DFT results

[r²SCAN] FeNi3Pt4 in I4/mmm, tetragonal: log moment slope with log volume = 0.39, hydrostatic bulk modulus = 234 GPa
[r²SCAN] Co2NbIn in Fm-3m: log moment slope with log volume = 1.45, hydrostatic bulk modulus = 181 GPa
[r²SCAN] Mn2VSe4 in C2/m, monoclinic: log moment slope with log volume = 0.26, hydrostatic bulk modulus = 67.7 GPa
[r²SCAN] Mn4Co11Ge5 in R-3m, rhombohedral: log moment slope with log volume = 0.76, hydrostatic bulk modulus = 189 GPa
[r2SCAN+U] CaBiCr2O8 in F222, orthorhombic: log moment slope with log volume = 0.72, hydrostatic bulk modulus = 96.8 GPa
[r²SCAN] Hf3Ti4Sn2 in C2/m, monoclinic: log moment slope with log volume = 3.73, hydrostatic bulk modulus = 112 GPa
[r²SCAN] Zr2CoCuZn in P2_1/m, monoclinic: log moment slope with log volume = 4.25, hydrostatic bulk modulus = 114 GPa
[r2SCAN+U] Bi2NiPtO8 in P2/m: log moment slope with log volume = 0.16, hydrostatic bulk modulus = 168 GPa
[r²SCAN] pentlandite-type Co8PdS8: log moment slope with log volume = 15.3, hydrostatic bulk modulus = 88.2 GPa
[r²SCAN] YCoSb2 in P4/nmm: log moment slope with log volume = 1.26, hydrostatic bulk modulus = 76.7 GPa
[r²SCAN] Cu2NiInS4 in I-42m: log moment slope with log volume = 0.92, hydrostatic bulk modulus = 82.1 GPa
[r²SCAN] Co3Ir in Cmmm: log moment slope with log volume = 0.67, hydrostatic bulk modulus = 215 GPa
[r²SCAN] TiCu4ZnIn2 in P4/mmm: log moment slope with log volume = 4.41, hydrostatic bulk modulus = 119 GPa
[r²SCAN] CuMnIrS4 in Imma: log moment slope with log volume = 1.40, hydrostatic bulk modulus = 102 GPa
[r²SCAN] Zr4FeCo3 in I4/mmm, tetragonal: log moment slope with log volume = 2.08, hydrostatic bulk modulus = 131 GPa
[r²SCAN] Pd3Pt in Cmmm: log moment slope with log volume = 2.46
[r²SCAN] Y2MnFeSi2 in P-4m2, tetragonal: log moment slope with log volume = 0.86, hydrostatic bulk modulus = 87.0 GPa
[r²SCAN] ScTi2Mn9 in R-3m, rhombohedral: log moment slope with log volume = 1.35, hydrostatic bulk modulus = 69.3 GPa
[r²SCAN] RhPt3 in Pm-3m, cubic: log moment slope with log volume = 9.15, hydrostatic bulk modulus = 242 GPa
[r2SCAN+U] AgCoIrF6 in P-31c: log moment slope with log volume = 0.01, hydrostatic bulk modulus = 46.5 GPa
[r²SCAN] L10 MnGa: log moment slope with log volume = 0.74, hydrostatic bulk modulus = 100 GPa
[r²SCAN] CrIr8 in I4/mmm, tetragonal: log moment slope with log volume = 3.94, hydrostatic bulk modulus = 341 GPa
[r²SCAN] Y2Ni16Ga in R3m, rhombohedral: log moment slope with log volume = 2.23, hydrostatic bulk modulus = 170 GPa
[r²SCAN] Fe7P4 in P-6m2, hexagonal: log moment slope with log volume = 2.07, hydrostatic bulk modulus = 157 GPa